DFT results

1. In₃Ni₂ in P-3m1, no. 164: DFT (PBE) unit-cell volume (5 atoms) 91.34 Å³